First-principles data

[r²SCAN+rVV10] MgHg2ZnTe4 (No. 82): average volume per atom = 32.6 Å³ per atom